At the r2SCAN, of the electrons alone, at long wavelengths level, LiNbO3-type TiZnO3 shows an index of refraction (n) of 2.351 and a birefringence of 0.144.

At the r2SCAN meta-GGA level, Hf2N (P-3m1, trigonal) shows a formation enthalpy of -1.36 eV/atom.

At the r2SCAN+rVV10 level, IrTe2Cl (Pca21) shows a magnetic moment per atom of 0.00 μB/atom.

At the r2SCAN+U fit to orders, mean field level, Ac2NiMnO6 (P-3m1) shows a mean-field Curie temperature from energy mapping of 466 K.

At the DFT (PBEsol) level, Sc2SeN (P4/mmm, tetragonal) shows a theoretical Eg of 0.00 eV.

As measured, Fe2O3 (R-3c) has a formation enthalpy of -824.2 kJ/mol. At the r2SCANh level, Fe2O3 (C2/m, monoclinic) shows a formation enthalpy of -1.79 eV/atom.

According to r2SCAN+U, Cr6CsO12 (I4/m, tetragonal) has a volumetric mass density of 4.88 g cm⁻³ and a DOS(EF) of 0.123 per eV per atom.

According to HSE06 hybrid DFT, SeI2 (P4_2/mnm, tetragonal) has a theoretical direct band gap of 1.67 eV.

According to r2SCAN meta-GGA, MnCoSi2N4 (P222_1, orthorhombic) has a mean atomic volume of 10.3 A^3/atom.

In experiments on CuBr (F-43m), the band gap is 3.0 eV. At the r2SCAN meta-GGA level, NaCl-type CuBr shows a theoretical direct band gap of 1.81 eV.

According to PET-OMAD-S (machine-learned potential), NbTiC2 (P4/mmm, tetragonal) has a formation enthalpy of -0.82 eV/atom.

In the lab, bulk PdSi (B31, Pnma) shows a band gap of 0 eV (a metal, no gap). At the DFT (PBEsol) level, a (0 1 0) slab of MnP-type PdSi (Pnma, orthorhombic) (3.4 Å thick) shows a theoretical Eg of 0.00 eV.

At the DFT (PBEsol) level, L11 CuPt shows a D(E) averaged from about 0.2 eV below to about 0.2 eV above EF of 0.424 states/eV per atom, a Fermi velocity averaged over the Fermi surface of 7.397 10⁵ m/s, a Drude ħω_p (rms average over x, y and z) of 7.083 eV, a Drude ħω_p (ab-plane component) of 7.932 eV, a c-axis Drude plasma frequency of 4.968 eV and a direction-averaged resistivity scaling figure of merit (ρ0λ) of 8.015 10⁻¹⁶ Ω m².

At the r2SCAN, from the Fermi surface level, AlGaRu (I4mm, tetragonal) shows a mean plasma frequency of 0.81 eV.

According to AFQMC on cohesion (with the RPA's size correction), Ag2TlCsSe2 (P4mm, tetragonal) has a cohesive energy from auxiliary-field quantum Monte Carlo of 2.89 eV/atom and a ratio of the correlation contribution to the total cohesive energy of 53 %.

In the lab, CsCN (Pm-3m) shows a density of 3.34 g/cm³. According to r2SCAN meta-GGA, CsCN (R3m) has a volumetric mass density of 3.46 g cm⁻³, an energy above the convex hull of competing phases of 89 meV/atom and an atomisation energy per atom of 4.74 eV/atom.